Simulation summary

Task: estimate the HSEsol result for MgZnBeTe3 (P1).
Answer: conventional cell volume (Z = 7) 1146 Å³ and volume per atom 27.28 Å³

Q: What does DFT-r2SCAN give for Ni6Ag2Sn4BiSb (P1)?
A: The unit-cell volume is 247.1 Å³ and the number of formula units Z is 1.

Task: estimate the PET-OMat-S (machine-learned potential) result for tetragonal titanium molybdenum vanadium nitride Ti2Mo2VN5 (#107).
Answer: conventional cell volume (20 atoms) 193.8 Å³

Task: estimate the r²SCAN+rVV10 result for monoclinic lead mercury iodide PbHg2I6 (#12).
Answer: unit cell volume (Z = 4) 1502 Å³

Q: What does DFT-r2SCAN give for rhombohedral Ba8NiTa16O24(PO3)(PO4)15 (#146)?
A: The cell volume V (hexagonal axes, Z = 3) is 5311 Å³.

Task: estimate the DFT-PBE result for osbornite (TiN).
Answer: unit-cell volume (8 atoms) 76.72 Å³

Task: estimate the B3LYP result for 3R-ZrCl2 (remark: it relaxed far from the starting structure).
Answer: unit cell volume (hexagonal axes, Z = 3) 300.3 Å³ and volume per atom 33.37 Å³

Q: What does DFT-PBEsol give for cubic Nb-Al-Sn compound Nb6AlSn (#200)?
A: The unit-cell volume (Z = 1) is 140.5 Å³.

Task: estimate the DFT-r2SCAN result for monoclinic barium lanthanum copper sulfide BaLaCuS3 (#11).
Answer: cell volume V (Z = 2) 316.9 Å³ and volume per atom 26.41 Å³

Task: estimate the DFT-r2SCAN result for tetragonal LiVN2F4 (#82).
Answer: conventional cell volume 209.4 Å³, number of atoms in the cell 16 and volume per atom 13.09 Å³

Q: What does PET-MAD-S 1.6 (machine-learned potential) give for trigonal Mg3Zn5S6Se2 (#156)?
A: The cell volume is 344.1 Å³, the number of formula units Z is 1 and the volume per atom is 21.51 Å³.

Q: What does DFT-r2SCAN give for tetragonal W-Mn-Ir compound WMnIr2 (#123)?
A: The unit cell volume is 114.8 Å³ and the number of formula units Z is 2.

Task: estimate the DFT-r2SCAN result for hexagonal titanium gallium phosphide Ti6GaP2 (#189).
Answer: unit-cell volume 137.9 Å³ and number of formula units Z 1

Task: estimate the DFT (LDA) result for cubic copper sulfide CuS (#225).
Answer: volume of the unit cell 108.2 Å³, number of formula units Z 4 and volume per atom 13.53 Å³

Q: What does DFT-r2SCAN give for TiV5W2 (I4/mmm)?
A: The unit-cell volume (16 atoms) is 229.8 Å³.

Task: estimate the PET-MAD-S 1.6 (machine-learned potential) result for hexagonal Zr-Ti compound ZrTi5 (#187).
Answer: unit cell volume (Z = 1) 111.0 Å³ and volume per atom 18.49 Å³

Task: estimate the DFT-PBEsol result for rhombohedral CdIn4P4Se (#160).
Answer: cell volume V (hexagonal axes, 30 atoms) 777.6 Å³

Q: What does MACE-MPA-0 (machine-learned potential) give for tetragonal silver indium sulfide AgInS2 (#140)?
A: The conventional cell volume is 342.8 Å³ and the number of formula units Z is 4.

Task: estimate the DFT-HSE06 result for ScTi2As (Cmcm).
Answer: unit cell volume (Z = 4) 288.1 Å³ and volume per atom 18.00 Å³

Task: estimate the DFT-PBEsol result for rhombohedral lithium bismuth chloride LiBiCl6 (#148).
Answer: volume of the unit cell (hexagonal axes, Z = 3) 583.8 Å³

Q: What does SCAN+rVV10 give for tetragonal Y-Zr-Pt compound YZrPt2 (#123)?
A: The unit-cell volume is 78.44 Å³ and the number of formula units Z is 1.

Q: What does DFT-PBE give for BiVO2(SeO3)2 (P21/c) (remark: it relaxed far from the starting structure)?
A: The volume of the conventional unit cell (96 atoms) is 1455 Å³.

Q: What does DFT-r2SCAN give for NiAs-type PtPb?
A: The unit cell volume is 89.27 Å³ and the number of formula units Z is 2.

Q: What does rSCAN give for trigonal Hg3SSeTe (#156)?
A: The unit cell volume (6 atoms) is 182.5 Å³.

Task: estimate the DFT-r2SCAN result for BeCd2ZnTe4 (I-4).
Answer: cell volume 478.6 Å³ and number of atoms in the cell 16

Task: estimate the DFT (LDA) result for monoclinic HI3 (#11).
Answer: unit-cell volume (Z = 2) 255.8 Å³ and volume per atom 31.97 Å³

Task: estimate the mBEEF result for cubic titanium gallium antimonide Ti6GaSb (#200).
Answer: conventional cell volume (Z = 1) 134.3 Å³ and volume per atom 16.78 Å³

Q: What does PET-MAD-S 1.6 (machine-learned potential) give for NaNO2 (Imm2)?
A: The volume of the unit cell (8 atoms) is 103.9 Å³ and the volume per atom is 12.99 Å³.

Task: estimate the DFT-HSE06 result for cubic tin carbide Sn3C5 (#215).
Answer: unit cell volume 102.0 Å³ and number of atoms in the cell 8

Q: What does EAM (force field) give for tetragonal Pd-Pt-Ni compound PdPt4Ni3 (#139)?
A: The unit cell volume (Z = 2) is 211.4 Å³ and the volume per atom is 13.21 Å³.

Task: estimate the r²SCAN+rVV10 result for rhombohedral MoNOF7 (#160).
Answer: unit cell volume (hexagonal axes) 392.7 Å³, number of atoms in the cell 30 and volume per atom 13.09 Å³

Q: What does DFT-HSE06 give for SrLaIr (Cmcm)?
A: The unit-cell volume is 398.9 Å³, the number of atoms in the cell is 12 and the volume per atom is 33.24 Å³.